When Hf8ON2 (#12) is calculated with r2SCAN+rVV10, the net moment per formula unit is 0.00 μB.
We ran PBEsol on MnMo3 (#65) (remark: other calculations of this phase find no net moment) and found that its net moment per formula unit is 1.58 μB.
We ran BLYP on V3IrO8 (#12) (remark: another spin order may be lower) and found that its net moment per formula unit is 1.83 μB.
When CdTl4Cl6 (#229) is calculated with HSEsol, the net moment per formula unit is 0.00 μB.
When IrCoAl2 (P4/mmm) is calculated with PBE, the net moment per formula unit is 0.24 μB.
We ran PBEsol on Pb5Ca2Si (#123) and found that its net moment per formula unit is 0.00 μB.
We ran PBEsol on HoPd2Si2 (I4/mmm) (remark: other calculations of this phase find no net moment) and found that its net moment per formula unit is 3.61 μB.
We ran r2SCAN on SrZr2NbN5 (Cmc21) and found that its net moment per formula unit is 0.00 μB.
We ran LDA on TaTiO4 (#115) (remark: another spin order may be lower) and found that its net moment per formula unit is 0.78 μB.
We ran mBEEF on AlIrFeTa (#216) (remark: other calculations of this phase find no net moment) and found that its net moment per formula unit is 0.99 μB.
We ran r2SCAN on TiScN2 (#166) and found that its net moment per formula unit is 0.00 μB.
When FeTi5Sb2 (#140) is calculated with r2SCAN, the net moment per formula unit is 2.46 μB.
We ran r2SCAN on Fe11VLa (#44) and found that its net moment per formula unit is 25.20 μB.
We ran r2SCAN on Cu2Ta4O11 (C2/c) and found that its net moment per formula unit is 0.00 μB.
We ran LDA on NiPd (#166) and found that its net moment per formula unit is 1.05 μB.
We ran r2SCAN on W2Ta (#69) and found that its net moment per formula unit is 0.00 μB.
We ran r2SCAN on CuCaSb (#129) and found that its net moment per formula unit is 0.00 μB.
We ran r2SCAN on Re2MoB6 (#194) and found that its net moment per formula unit is 0.00 μB.
We ran r2SCAN+rVV10 on iodine oxytrifluoride (#19) and found that its net moment per formula unit is 0.00 μB.
We ran OFR2 on W5N6 (#193) and found that its net moment per formula unit is 0.00 μB.
When PtPdSc2 (#38) is calculated with r2SCAN, the net moment per formula unit is 0.00 μB.
We ran r2SCAN+rVV10 on PtMoS2Te2 (#156) (remark: another spin order may be lower) and found that its net moment per formula unit is 2.31 μB.
When CuSi3 (#63) is calculated with r2SCAN, the net moment per formula unit is 0.00 μB.
When CoInF6 (#148) is calculated with r2SCAN (remark: other calculations of this phase find no net moment), the net moment per formula unit is 4.0 μB.
When Fe3Ca3N5 (#1) is calculated with r2SCAN, the net moment per formula unit is 0.00 μB.
When CuGaSnSeS3 (P1) is calculated with HSE06, the net moment per formula unit is 0.00 μB.
When Sn2Co2LaB (#123) is calculated with HSE06 (remark: another spin order may be lower), the net moment per formula unit is 2.28 μB.
When LaScGa (Cmcm) is calculated with r2SCAN, the net moment per formula unit is 1.21 μB.
We ran PBE on TaVS5 (Pm) and found that its net moment per formula unit is 0.19 μB.
We ran r2SCAN+rVV10 on Ru2P2S (#4) and found that its net moment per formula unit is 0.00 μB.
When pyrochlore scandium pyrosilicate (#227) is calculated with r2SCAN, the net moment per formula unit is 0.00 μB.
When In2O3 (P-3m1) is calculated with HSE06, the net moment per formula unit is 0.00 μB.